First-principles data

According to HSE06, C$_{18}$H$_{48}$Ge$_{5}$ in #146 has a theoretical smallest direct band-gap energy E$_{g}$,dir of 5.72 eV and a bandgap calculated with spin–orbit coupling (SOC) of 5.58 eV.
According to HSE06, half-Heusler RhScTe has a theoretical smallest direct band-gap energy E$_{g}$,dir of 1.07 eV and a bandgap calculated with spin–orbit coupling (SOC) of 0.98 eV.
As measured, Ce2O3 (P-3m1) has a band gap of 2.4 eV. According to HSE06, hexagonal Ce$_{2}$O$_{3}$ has a theoretical smallest direct band-gap energy E$_{g}$,dir of 2.99 eV.
According to HSE06, Cl$_{8}$MnRb$_{3}$Tl$_{3}$ in #166 has a theoretical smallest direct band-gap energy E$_{g}$,dir of 4.81 eV and a bandgap calculated with spin–orbit coupling (SOC) of 4.54 eV.